Calculated properties

Task: estimate the r²SCAN+rVV10 result for ScNbN2 [P63/mmc].
Answer: conventional cell volume (Z = 2) 85.92 Å³

Q: What does r²SCAN+U give for Cu3Ge4O12Sr [Im-3, no. 204]?
A: The conventional cell volume (Z = 2) is 383.2 Å³.